W6NiZn (space group Pm-3) was studied in PET-OMat-S (machine-learned potential), where its unit-cell volume (Z = 1) equals 122.6 Å³. Within PBEsol, Y2C3N6 (space group No. 12) is found to have a unit-cell volume of 274.3 Å³, a number of atoms in the cell of 22 and a volume per atom of 12.47 Å³. demicheleite-(I) (BiSI) (space group Pnma) was studied in r²SCAN+D3, where its unit-cell volume (Z = 4) equals 372.7 Å³ and its volume per atom equals 31.06 Å³. Within r²SCAN+U, MnAs2O6 (space group No. 15) is found to have a unit-cell volume of 489.2 Å³ and a number of atoms in the cell of 36. Within PBE, Zn2SiO4 (space group No. 139) is found to have a unit-cell volume of 133.8 Å³ and a number of atoms in the cell of 14. AlGa3B2AsSb5 (space group No. 8) was studied in PET-OMat-S (machine-learned potential), where its unit-cell volume equals 597.9 Å³ and its number of formula units Z equals 2. Within SOGGA11, Ni2RhTi (space group No. 123) is found to have a unit-cell volume of 52.73 Å³ and a number of atoms in the cell of 4. C8H5ClP4 (space group No. 2) was studied in r²SCAN+D4, where its unit-cell volume (Z = 2) equals 501.7 Å³ and its volume per atom equals 13.94 Å³. CoCu2SiO4 (space group No. 121) was studied in PBE, where its unit-cell volume equals 182.3 Å³ and its number of formula units Z equals 2. Within r²SCANh, Ba3Li4Ge2N6 (space group No. 12) is found to have a unit-cell volume of 421.8 Å³, a number of atoms in the cell of 30 and a volume per atom of 14.06 Å³. RuTiK2C6 (space group No. 225) was studied in SevenNet-0 (machine-learned potential), where its unit-cell volume (Z = 4) equals 560.3 Å³. NiCoCeAs2 (space group No. 129) was studied in r2SCAN, where its unit-cell volume equals 159.5 Å³ and its number of formula units Z equals 2. Ga6AgSr (space group No. 123) was studied in HSE12s, where its unit-cell volume equals 165.7 Å³ and its number of atoms in the cell equals 8. rock-salt SrTe (space group Fm-3m) was studied in TPSS, where its unit-cell volume (8 atoms) equals 303.0 Å³. AlSc2YN4 (space group No. 160) was studied in PBE, where its unit-cell volume (hexagonal axes, 24 atoms) equals 276.8 Å³. Within r2SCAN, diaspore (AlO2H) (space group No. 62) is found to have a unit-cell volume (16 atoms) of 117.8 Å³. Within PET-OMat-S (machine-learned potential), ZrPdAs2 (space group No. 129) is found to have a unit-cell volume of 143.2 Å³ and a number of atoms in the cell of 8. PdZrGe2 (space group No. 129) was studied in r2SCAN, where its unit-cell volume equals 138.8 Å³ and its number of atoms in the cell equals 8. Within r2SCAN, WMoO6 (space group No. 123) is found to have a unit-cell volume of 109.1 Å³ and a number of formula units Z of 1. Within HSEsol, Au3AgSn3 (space group R-3) is found to have a unit-cell volume (hexagonal axes, 42 atoms) of 954.5 Å³. WSiC2 (space group No. 160) was studied in PBE, where its unit-cell volume (hexagonal axes) equals 141.3 Å³, its number of atoms in the cell equals 12 and its volume per atom equals 11.78 Å³. AgPt3Ca2 (space group No. 166) was studied in HSE06, where its unit-cell volume (hexagonal axes) equals 349.5 Å³, its number of atoms in the cell equals 18 and its volume per atom equals 19.42 Å³. Within rMS-RPBEl, VTaTiC2 (space group No. 5) is found to have a unit-cell volume (Z = 2) of 120.9 Å³. Within r2SCAN, NaCl-type TmS is found to have a unit-cell volume (Z = 4) of 170.1 Å³. Within r2SCAN, CrSi (space group No. 63) is found to have a unit-cell volume of 104.7 Å³ and a number of formula units Z of 4. NdTiNbO6 (space group P3) was studied in r2SCAN, where its unit-cell volume (Z = 1) equals 118.8 Å³. Pt4Lu3YLi4Ge4 (space group No. 215) was studied in PET-OMAD-S (machine-learned potential), where its unit-cell volume (16 atoms) equals 263.7 Å³ and its volume per atom equals 16.48 Å³. Within PBEsol, CsGeSbI6 (space group No. 162) is found to have a unit-cell volume (18 atoms) of 805.1 Å³ and a volume per atom of 44.73 Å³. Within MS2, hexagonal FeGe (space group P6/mmm) is found to have a unit-cell volume of 83.16 Å³, a number of atoms in the cell of 6 and a volume per atom of 13.86 Å³. Within r2SCAN, ZnCo2Y (space group No. 160) (remark: doubtful) is found to have a unit-cell volume (hexagonal axes) of 205.9 Å³ and a number of atoms in the cell of 12. Within r²SCAN+U+rVV10, Fe2Cs3I8 (space group No. 12) is found to have a unit-cell volume (26 atoms) of 1193 Å³. AlTa2CN2 (space group No. 6) was studied in PBEsol, where its unit-cell volume (6 atoms) equals 66.30 Å³.